We ran hybrid DFT (HSE06) on Ca2NiRh [Immm, no. 71] and found that its cell volume (Z = 2) is 158.3 Å³.